compound, symmetry, system, method, remark, result
monoclinic Sr2Ca4SeTe5, C2/m, -2% [010] uniaxial strain, DFT (PBEsol), -, "m_h* (harmonic average over directions) 0.336 m_e; E_strain 2.248 meV atom⁻¹; uniaxial stress (+ tensile, − compressive) -1.108 GPa"
monoclinic ordered Al1.5In0.5O3, C2/m, -, HSEsol, -, m_h* (harmonic average over directions) 2.442 m_e
LaNa3Se3, R-3, -, LDA (VWN), -, m_h* (harmonic average over directions) 0.816 m_e
Sr3Ca5N4F4, Cm, -, DFT (PBEsol), doubtful, m_h* (harmonic average over directions) 2.174 m_e
tetragonal yttrium scandium vanadium oxide (YScV2O8), I-4, -, r2SCAN meta-GGA, -, m_h* (harmonic average over directions) 1.984 m_e; maximum phonon frequency at Γ (simulation cell) 841.5 1/cm; energy relative to the composition-weighted average of ScVO4 and YVO4 in their I41/a forms 13.05 meV atom⁻¹
rhombohedral TiSiC2, R3m, -, WC, -, m_h* (harmonic average over directions) 1.380 m_e
tetragonal rubidium tantalum arsenide (RbTaAs2), I-42d, -, DFT (PBEsol), -, m_h* (harmonic average over directions) 0.299 m_e
NaLi2Lu3S6, C2/m, -, DFT (PBEsol), -, m_h* (harmonic average over directions) 0.584 m_e; shear modulus (VRH average) 35.12 GPa; Hill Young's modulus E_H 86.24 GPa; maximum phonon frequency at Γ (simulation cell) 291.4 1/cm; energy relative to the composition-weighted average of LiLuS2 and NaLuS2 in their R-3m forms 11.06 meV atom⁻¹; Poisson's ratio (Voigt–Reuss–Hill average) 0.228